First-principles data

Sc4Rh3Pd (space group P4/mmm) by r²SCAN -> volume 16.9 A^3/atom
Ti3O4(SO4)2 (space group Cccm) by r2SCAN+U+rVV10 -> formation energy from the elements -2.35 eV per atom
spinel MgRh2O4 (space group Fd-3m) by r²SCAN -> LTC in the direction of easiest heat flow at 300 K from the phonon Boltzmann equation at the r2SCAN level 55.88 W/(m K)
YZn2O6 (space group P-31m) by PBEsol (remark: doubtful: the cells may be in different spin or electronic states, so their differences needn't come from the stated change) -> density of states within about 0.2 eV of the Fermi energy 1.469 states/eV per atom
scandium trialuminide (111) on V-terminated trivanadium silicide (001) by r2SCAN+rVV10 -> work of separation 3.22 J/m^2, effective work of adhesion min(W_sep, 2γ_metal) 3.00 J/m^2, angle of contact 0 degrees, vertical distance across the interface 1.63 Å
SrMgI4 (space group P2/m) by r2SCAN+rVV10 -> electron effective mass along b 0.29 m₀, electron effective mass along the c axis 0.38 m₀, effective electron mass in the a direction 0.68 m₀
β-AlGaO3/β-AlIn0.5Ga0.5O3 on β-Al1.25In0.25Ga0.5O3(−201) by a dielectric-dependent hybrid+SOC (remark: this method failed a lab check: barrier for holes) -> ΔEv (first layer relative to the second layer) -0.496 eV
Mn2IrS4 (space group P4122) by r²SCAN -> E above hull 55 meV/atom, cohesive energy Ec 4.44 eV per atom, ρ 5.55 g/cm³, heat of formation with spin-orbit effects included -0.809 eV per atom
Al2(SeO4)3 (space group R-3) by r²SCAN -> calculated band gap 4.36 eV
gray As (space group R-3m), 2D form, number of layers: 3 by rVV10 -> cleaving energy 0.61 J/m^2
Cs2CeUSe6 (space group Fm-3m) by r2SCAN+rVV10 -> occupation n_5f per U atom 2.8, centre of gravity of the occupied U 5f states with respect to the top of the valence band -1.61 eV, occupation n_4p per Se atom 4.4, centre of gravity of the occupied Se 4p states with respect to the top of the valence band -2.02 eV
U2Ni2In (space group P4/mbm) by PBEsol -> magnetic moment 0.45 μB per atom
ZnSnAs2 (space group P-4m2), at 600 K by r2SCAN+rVV10 -> heat-carrier mean free path (median) 99 nm, median vg (heat carriers) 2.4 km/s, median heat-carrier lifetime 39 ps
Na2(HPO3F)2·5H2O (space group C2/c) by r2SCAN+rVV10 -> average Bader charge of Na 0.90 e, average Bader charge of H 0.63 e, average Bader charge of P 3.88 e, average Bader charge of O -1.40 e, average Bader charge of F -0.84 e
Ge-III, +0.5% equibiaxial strain in (001) by PBEsol -> conduction-band effective mass 0.07 m₀ [lab value: unstrained Ge (Fd-3m): electron mass 0.082 m_e (light electrons (smaller of two masses))]
ordered Ga0.6Al0.4P0.4Sb0.6 (space group R3m), under biaxial strain of +1% in the (0001) plane, other dimensions fixed by LDA (remark: doubtful: the gap is so narrow that the bands may be crossed or inverted) -> calculated minimum direct band gap 0.070 eV